First-principles data

[hybrid DFT (HSE06)] In₄NPAs₂ (R3m), +1% uniaxial deformation along [1-100]: calculated energy band gap = 0.00 eV
[DD-RSH-CAM] Ba₃Be₃AsP₂H₃ (R3): calculated energy band gap = 2.15 eV
[hybrid DFT (HSE06)] GeSn₂Se₆ (C2/m): calculated energy band gap = 0.87 eV
[hybrid DFT (HSE06)] CaBO₂(OH) (P2₁): calculated energy band gap = 6.40 eV
[an optimally tuned hybrid with spin-orbit coupling] wurtzite MgTe (P63mc), on the r2SCAN+rVV10 structure: calculated energy band gap = 3.98 eV; vs lab value: band gap = 3.49 eV (β, wurtzite, direct)
[DFT (PBEsol)] PbCd₃S₄ (Cm), (010)-oriented surface, 6.3-Å-thick slab: calculated energy band gap = 1.57 eV
[hybrid DFT (HSE06)] Tl2MgNpSe4 (P2/m): calculated energy band gap = 1.31 eV
[HISS+SOC] MgPtIn, (110) film, about 11 Å thick, with Ga for the outermost In: calculated energy band gap = 0.00 eV
[hybrid DFT (HSE06)] Hf₂NiGeSi (C2/m): calculated energy band gap = 0.00 eV
[hybrid DFT (HSE06)] InAlAsSb (P3m1): calculated energy band gap = 0.62 eV
[DFT (r2SCAN)] Mg₁₄GaAl (P-6m2): calculated energy band gap = 0.00 eV
[hybrid DFT (HSE06)] BaAl2(CN2)4 (P21212): calculated energy band gap = 3.81 eV
[DFT (r2SCAN)] Be4Ge3O10 (Pmn21): calculated energy band gap = 2.92 eV
[hybrid DFT (HSE06)] VTaC2 (C2/m), (100) surface, 12.9 Å film: calculated energy band gap = 0.00 eV
[DFT (LDA)] GaAl3N3As (Pm), +1.6% uniaxial strain along [100]: calculated energy band gap = 0.00 eV
[hybrid DFT (HSE06)] GdPSeS₃ (P-1): calculated energy band gap = 2.71 eV